DFT-r2SCAN predicts that CaCu5-type SrCu₅ in P6/mmm has a vibrational entropy (50 K) of 22.8 J/(mol K), a vibrational entropy (100 K) of 78.0 J/(mol K), a vibrational entropy (200 K) of 163.8 J/(mol K), a vibrational entropy (298 K) of 219.6 J/(mol K), a vibrational entropy (600 K) of 322.2 J/(mol K) and a vibrational entropy (1000 K) of 397.8 J/(mol K).
r2SCAN+rVV10 gives BaCuSe₂ in P4/nmm an energy above hull of 0.0 meV/atom, a cohesive energy of 4.26 eV/atom, a states at Fermi level of 0.33 per eV per atom, an unenhanced Sommerfeld coefficient of 3.08 mJ/(mol K²) and a density of 5.94 g/cm³.